{"compound": "Zr8TiNbZn2Sb4", "space_group": "#121", "method": "r2SCAN+rVV10", "unit-cell volume [Å³]": 653.1, "number of atoms in the cell": 32}
{"compound": "TlNd5Se4", "space_group": "#87", "method": "r2SCAN+rVV10", "unit-cell volume [Å³]": 553.0, "number of formula units Z": 2}
{"compound": "AlSbSiO5", "space_group": "#15", "method": "HSE06+D3", "unit-cell volume [Å³]": 343.4, "number of formula units Z": 4}
{"compound": "double perovskite Ba2MnWO6", "space_group": "Fm-3m", "method": "PET-OMat-S (machine-learned potential)", "unit-cell volume (Z = 4) [Å³]": 579.4}